{"compound": "PbSi4C2Ge3", "space_group": "Imm2", "method": "r2SCAN meta-GGA", "unit cell volume (20 atoms) [Å³]": 360.5, "volume per atom [Å³]": 18.03}
{"compound": "Pb4SiGe3", "space_group": "Pm", "method": "DFT (PBEsol)", "unit cell volume [Å³]": 250.9, "number of formula units Z": 1, "volume per atom [Å³]": 31.37}
{"compound": "intermetallic Pt4CoNiCu8", "space_group": "P2/m", "method": "DFT (PBEsol)", "unit cell volume [Å³]": 175.7, "number of formula units Z": 1}
{"compound": "yttrium lutetium tantalum oxide YLu2TaO7", "space_group": "Cmcm", "method": "DFT (PBEsol)", "unit cell volume [Å³]": 554.2, "number of formula units Z": 4}
{"compound": "intermetallic La5AuAl19", "space_group": "I4mm", "method": "r2SCAN meta-GGA", "unit cell volume [Å³]": 1057, "number of formula units Z": 2, "volume per atom [Å³]": 21.14}
{"compound": "NaVWO6", "space_group": "Cm", "method": "r2SCAN meta-GGA", "unit cell volume [Å³]": 231.3, "number of formula units Z": 2, "volume per atom [Å³]": 12.85}
{"compound": "bismuth tantalum niobium sulfide Bi2Ta3Nb3S12", "space_group": "P321", "method": "HSE06 hybrid DFT", "unit cell volume (20 atoms) [Å³]": 409.8}
{"compound": "BaAlBO4", "space_group": "P3c1", "method": "r2SCAN meta-GGA", "unit cell volume [Å³]": 355.6, "number of atoms in the cell": 28}
{"compound": "intermetallic Co2Cu4AgAl", "space_group": "Pmm2", "method": "DFT (PBEsol)", "unit cell volume (Z = 1) [Å³]": 96.65, "volume per atom [Å³]": 12.08}
{"compound": "wurtzite zinc monosulfide", "method": "PET-OMAD-S (machine-learned potential)", "unit cell volume (4 atoms) [Å³]": 76.90}
{"compound": "LaIrSi-type BaPtAs", "method": "r²SCAN+rVV10", "unit cell volume (12 atoms) [Å³]": 304.6}
{"compound": "calcium monotelluride (CaTe)", "space_group": "P6_3/mmc", "method": "DFT-LDA", "unit cell volume (4 atoms) [Å³]": 121.2}
{"compound": "intermetallic La2In2Bi", "space_group": "P6_3/mmc", "method": "r²SCAN+rVV10", "unit cell volume [Å³]": 329.1, "number of formula units Z": 2, "volume per atom [Å³]": 32.91}
{"compound": "MgGa2Se4", "space_group": "I-4", "method": "r²SCAN+rVV10", "unit cell volume (Z = 2) [Å³]": 351.3, "volume per atom [Å³]": 25.09}
{"compound": "intermetallic YZn5", "space_group": "P6/mmm", "method": "MACE-MPA-0 (machine-learned potential)", "unit cell volume (6 atoms) [Å³]": 101.9}
{"compound": "nickel oxide Ni3O8", "space_group": "R-3", "method": "r2SCAN meta-GGA", "unit cell volume (hexagonal axes) [Å³]": 301.2, "number of formula units Z": 3}
{"compound": "Na2LiSbSe4", "space_group": "I-4", "method": "r2SCAN meta-GGA", "unit cell volume (16 atoms) [Å³]": 443.6, "volume per atom [Å³]": 27.72}
{"compound": "ErPtSb", "space_group": "F-43m", "method": "PET-OMat-S (machine-learned potential)", "unit cell volume [Å³]": 284.6, "number of atoms in the cell": 12}
{"compound": "gold oxide AuO", "space_group": "P2_1/c", "method": "r2SCAN meta-GGA", "unit cell volume [Å³]": 118.0, "number of atoms in the cell": 8}
{"compound": "lithium zinc thiophosphate (LiZnPS4)", "space_group": "I-4", "method": "r2SCAN meta-GGA", "unit cell volume [Å³]": 298.9, "number of atoms in the cell": 14, "volume per atom [Å³]": 21.35}
{"compound": "chalcopyrite silver selenogallate", "method": "r2SCAN meta-GGA", "unit cell volume (Z = 4) [Å³]": 397.9}
{"compound": "intermetallic HfZrZn4", "space_group": "F-43m", "method": "r2SCAN meta-GGA", "unit cell volume [Å³]": 392.4, "number of formula units Z": 4}
{"compound": "intermetallic YZn2Al2", "space_group": "Fmmm", "method": "MACE-MPA-0 (machine-learned potential)", "unit cell volume (Z = 4) [Å³]": 372.5}
{"compound": "Zn2SSe", "space_group": "I-42d", "method": "r²SCAN+D4", "unit cell volume (16 atoms) [Å³]": 333.6, "volume per atom [Å³]": 20.85}
{"compound": "Cu8GaSiGe", "space_group": "Imm2", "method": "HSE06 hybrid DFT", "unit cell volume [Å³]": 285.1, "number of atoms in the cell": 22, "volume per atom [Å³]": 12.96}
{"compound": "tellurium-I", "method": "r²SCAN+D3(BJ)", "unit cell volume [Å³]": 101.7, "number of atoms in the cell": 3}
{"compound": "intermetallic ZrWMo2", "space_group": "Fm-3m", "method": "MS0", "unit cell volume (16 atoms) [Å³]": 266.7}
{"compound": "intermetallic LaMnFeSn2", "space_group": "I-4m2", "method": "DFT (PBEsol)", "remark": "not the ground state", "unit cell volume [Å³]": 213.9, "number of atoms in the cell": 10}
{"compound": "beryllium manganese fluoride BeMnF4", "space_group": "Cmcm", "method": "r²SCAN+U", "unit cell volume (24 atoms) [Å³]": 256.8}
{"compound": "lithium holmium thulium sulfide Li4HoTm3S8", "space_group": "R-3m", "method": "r2SCAN meta-GGA", "unit cell volume (hexagonal axes) [Å³]": 949.9, "number of atoms in the cell": 48}
{"compound": "hexagonal C40 titanium disilicide", "method": "HSE06 hybrid DFT", "unit cell volume (Z = 3) [Å³]": 125.0}
{"compound": "Y6AsN2S2", "space_group": "C2/m", "method": "r²SCAN+D3(BJ)", "unit cell volume (22 atoms) [Å³]": 443.3}